Calculated properties

When WIr2Ti (P4/mmm, #123) is calculated with r²SCAN (remark: without LO-TO splitting), the highest zone-center phonon is 271 cm-1. We ran PBE+D3 on InN and found that its lowest optical phonon at the zone centre (negative if imaginary) is 79.41 cm⁻¹.